DFT results

* Ni0.5Mn0.5MoO4 in P2/c, random alloy: HSE06 calculated band gap 2.37 eV